Calculated properties

r2SCAN+rVV10 run on GeAsP (space group C2), 300 K finished: median speed (heat carriers along the best direction) = 2.6 km/s, median lifetime (heat carriers along the best direction) = 83 ps
r2SCAN shifted to the HSE06 gap run on BaRh(BO3)2 (space group R-3) finished: refractive index at long wavelengths = 2.15, electronic permittivity = 4.62, refractive index at 589 nm = 2.21, birefringence at long wavelengths = 0.458, birefringence at 589 nm = 0.866, onset of direct absorption at 1 per μm = 1.74 eV
DFT-r2SCAN run on ScGaO3 (space group P6_3cm) finished: lattice thermal conductivity along a at 300 K by the Boltzmann equation in r2SCAN = 12.84 W/(m K), lattice thermal conductivity along b at 300 K by the Boltzmann equation in r2SCAN = 12.84 W/(m K), lattice thermal conductivity along c at 300 K by the Boltzmann equation in r2SCAN = 13.39 W/(m K), free path beyond which half of the heat is carried at 300 K by the Boltzmann equation in r2SCAN = 58.2 nm, mean lattice thermal conductivity with one isotope of each element at 300 K by the Boltzmann equation in r2SCAN = 13.27 W/(m K), share of the heat-carrying phonons' scattering that is by four-phonon collisions at 300 K by the Boltzmann equation in r2SCAN = 3.0 %
r2SCAN+rVV10 with HSE06 band edges run on Fm-3m BaF2(110) on P63/m Ba4Ta2O9(0001) finished: valence offset (film less substrate) = -3.01 eV, conduction offset (film less substrate) = 0.228 eV
r2SCAN+rVV10 run on monolayer SnSe2 stacked on monolayer PtSe2 finished: binding energy = 13.8 meV/Å², spacing = 3.44 Å, interface dipole = -0.0532 eV
r2SCAN shifted to the HSE06 gap run on KLiTiO3 (space group Cmcm) finished: refractive index at long wavelengths = 1.85, electronic permittivity = 3.42, refractive index at 589 nm = 1.88, birefringence at long wavelengths = 0.088, birefringence at 589 nm = 0.093, Abbe number = 36
DFT-r2SCAN run on WCuAl2 (space group Cmmm) (remark: metallic, and in good metals electrons carry most of the heat) finished: bulk over shear modulus = 2.35, longitudinal sound speed = 5.52 km/s, transverse sound speed = 2.88 km/s, mean sound speed = 3.22 km/s, Debye temperature = 394 K, minimum lattice thermal conductivity = 1.1 W/(m K)
DFT-r2SCAN run on ScOsO4 (space group P2_12_12) finished: volume = 11.3 Å³ per atom
r2SCAN+rVV10 with HSE06 band edges run on C17H17NO4Zn (space group C2), N vacancy, in equilibrium with the phases into which the crystal would decompose finished: formation energy with Fermi level in mid gap = 0.97 eV
HSE06+D3(BJ) run on HfSnS2Te2 (space group P3m1) finished: density of states within about 0.4 eV of the Fermi level = 0.123 states/eV per atom
DFT-PBEsol run on Ba6AlGaO10 (space group I-42m) finished: bulk modulus = 77 GPa
r2SCAN+U run on CaUNbO6 (space group P-31c) finished: nearest neighbours (Nb–O) = 2.00 Å, nearest neighbours (U–O) = 2.15 Å, nearest neighbours (Ca–O) = 2.42 Å
DD-PBE0 run on 2H-YCuO2 (space group P6_3/mmc), (0001)-plane biaxial strain: +1%, cell clamped out of plane finished: computed smallest direct gap = 4.484 eV
DFT-r2SCAN run on Pd4Au5 (space group I4/mmm) finished: density = 15.93 g/cm³, energy above competing phases = 9 meV/atom, cohesive energy = 3.80 eV/atom, states at Fermi level = 0.41 per eV per atom
r2SCAN+rVV10 run on tetrafluorobenzene (space group C2/c) finished: energy above hull = 332 meV/atom, cohesive energy = 5.19 eV/atom, density = 1.96 g/cm³
DFT-HSE06 run on BaMgAgGa (space group R3m) finished: computed band gap = 0.00 eV
DFT-r2SCAN run on SmYO2(O2) (space group Cm) (remark: 4f levels left out) finished: energy above hull = 6 meV/atom, density = 6.29 g/cm³
r2SCAN+SOC run on Rb2PdC2 (space group P-3m1), free holes finished: Seebeck coefficient at 300 K (doping 1e+18 per cm³) = 716 μV/K, Seebeck coefficient at 300 K (doping 1e+19 per cm³) = 518 μV/K, Seebeck coefficient at 300 K (doping 1e+20 per cm³) = 318 μV/K, Seebeck coefficient at 300 K (doping 1e+21 per cm³) = 112 μV/K
r2SCAN shifted to the HSE06 gap run on Na4SrCl6 (space group Cmcm) finished: refractive index at 589 nm (along a) = 1.65, refractive index at 589 nm (along b) = 1.64, refractive index at 589 nm (along c) = 1.64
N12 run on TiSiC2 (space group P3m1) finished: energy of formation = -0.04 eV per atom
DFT-r2SCAN run on Ta8Cr (space group I4/mmm) finished: sizes of spin moments (with spin-orbit coupling, Cr) = 1.98 μB
r2SCAN+rVV10 run on Co(NH3)3(CN)3 (space group R-3) finished: energy above hull = 64 meV/atom, cohesive energy = 4.29 eV/atom, density = 1.77 g/cm³
DFT-r2SCAN run on Ca2Ni3IrP4 (space group P-4m2) finished: density = 6.47 g/cm³
r2SCAN+U+rVV10 run on MnSn2Cl6 (space group P4_2/mnm) finished: distance to the next valence band of its spin = 0.06 eV
r2SCAN+rVV10 run on AcTeCl (space group Pnma) finished: energy of formation = -2.45 eV per atom
DFT-r2SCAN run on BaLa2CuS5 (space group I4/mcm) finished: log moment slope with log volume = 1.66, hydrostatic bulk modulus = 62.6 GPa
DFT-r2SCAN run on Sr3Cu4Ga2 (space group C2/m) finished: plasma frequency = 3.40 eV, rms Fermi velocity = 4.71 ×10⁵ m/s, resistivity times mean free path = 22.7 ×10⁻¹⁶ Ω m², lowest plasma frequency = 1.80 eV, highest plasma frequency = 4.61 eV, resistivity times mean free path along best axis = 14.6 ×10⁻¹⁶ Ω m²
DFT-r2SCAN run on NdZnSbO (space group P4/nmm), 300 K finished: median speed (heat carriers along the worst direction) = 1.7 km/s, median lifetime (heat carriers along the worst direction) = 32 ps
DFT-r2SCAN run on Th3Ni4Si4 (space group Immm) finished: mean Bader charge (Th) = 1.76 e, mean Bader charge (Ni) = -0.74 e, mean Bader charge (Si) = -0.58 e
DFT-HSE06 run on scheelite lutetium vanadate, lutetium monovacancy (remark: further charges may be stable) finished: transition level above valence band (-1/-3) = 1.52 eV, transition level below conduction band (-1/-3) = 2.65 eV
DFT-r2SCAN run on IrVO5 (space group C2/c) finished: bulk over shear modulus = 1.41, longitudinal sound speed = 4.67 km/s, transverse sound speed = 2.82 km/s, mean sound speed = 3.12 km/s, Debye temperature = 394 K, minimum lattice thermal conductivity = 1.0 W/(m K)
DFT-HSE06 run on thallium indium sulfide (space group R-3m) finished: computed band gap = 1.29 eV [measured: TlInS2 (C2/c): band gap 2.2 eV (indirect)]